| crystal | symmetry | functional | result |
|---|---|---|---|
| rhombohedral Ca2PI | No. 166 | r2SCAN+rVV10 | volume of the unit cell (hexagonal axes, Z = 3) 350.6 Å³; volume per atom 29.22 Å³ |
| orthorhombic GaMg2SbN4 | No. 26 | PET-MAD-S 1.6 (machine-learned potential) | volume of the unit cell 208.7 Å³; number of atoms in the cell 16 |
| BaLa2Co | R3m | PET-OMat-S (machine-learned potential) | volume of the unit cell (hexagonal axes, 12 atoms) 448.8 Å³ |
| monoclinic V2HfSrO8 | No. 12 | vdW-DF2 | volume of the unit cell 390.9 Å³; number of atoms in the cell 24 |